DFT results

When Ba2Rh2Sn (space group C2/c) is calculated with r2SCAN, the width of hyperbolic range is 0.00 eV and the mean interband ε2 from 800 to 2500 nm is 24. We ran r²SCAN+rVV10 shifted to the HSE06 gap on Ag4 S8 Sc1 Y3 (space group R-3m) and found that its computed onset above band gap is 0.33 eV, its onset of direct absorption at 10 per μm is 3.29 eV, its direct absorption at 589 nm is 0.00 per μm and its efficiency of an ideal solar cell 0.5 μm thick by direct absorption is 4.4 %. We ran r2SCAN on Ag2 Mg3 Y1 (space group P6/mmm) and found that its plasma frequency is 4.38 eV, its rms Fermi velocity is 5.28 ×10⁵ m/s, its resistivity times mean free path is 15.6 ×10⁻¹⁶ Ω m², its lowest plasma frequency is 3.72 eV, its highest plasma frequency is 5.46 eV and its resistivity times mean free path along best axis is 10.6 ×10⁻¹⁶ Ω m². When Al1 Cu4 Ga1 La2 (space group P-3m1) is calculated with r2SCAN, the absorption of a small sphere in water (400 to 700 nm) is 25 μm²/μm³ and the absorption of a small sphere in water (700 to 1350 nm) is 5.0 μm²/μm³. We ran HSE06 on Cd1 Cl8 Pb3 (space group C222) and found that its computed band gap is 3.6 eV. When FePd9Bi2 (space group P4/mmm) is calculated with r2SCAN, the mean Bader basin volume (Fe) is 11.1 Å³, the mean Bader basin volume (Pd) is 16.3 Å³ and the mean Bader basin volume (Bi) is 18.6 Å³. We ran r2SCAN on Cu1 Pt1 Zn2 (space group Pmmn) and found that its resistivity times mean free path along worst axis is 13.2 ×10⁻¹⁶ Ω m². We ran r2SCAN on K3 N1 O3 P1 Rb1 (space group P213) and found that its bulk modulus is 30 GPa. When the (100) facet of Ag1 W1 (space group Cmme) (9.4 Å film) is calculated with r2SCAN, the density of states within about 0.2 eV of the Fermi level is 0.566 states/eV per atom. We ran HSE06 + spin-orbit coupling on electrons in chalcopyrite GaAlAs2 and found that its highest power factor over relaxation time (300 K) is 18 ×10¹⁰ W/(m K² s), its highest power factor over relaxation time (600 K) is 62 ×10¹⁰ W/(m K² s) and its highest power factor over relaxation time (900 K) is 120 ×10¹⁰ W/(m K² s). We ran r²SCAN + spin-orbit coupling on electrons in As4 Cd1 Ge1 In2 (space group I-42m) (remark: The undoped crystal's own electrons and holes change the coefficient by 10 μV/K or more up to 10¹⁸ per cm³ at 600 K and up to 10¹⁸ at 900 K, and the second set's often at heavier doping and lower temperature too. Those values hang on the gap, and on giving electrons and holes the same relaxation time. r2SCAN usually makes a gap too narrow. HSE06 gives these bands a gap of 0.44 eV) and found that its Seebeck coefficient at 300 K (doping 1e+18 per cm³) is -73 μV/K and its Seebeck coefficient at 300 K (doping 1e+19 per cm³) is -32 μV/K. We ran r2SCAN on Al5 Ir6 Zr1 (space group Cmmm) and found that its formation energy is -1.0 eV per atom.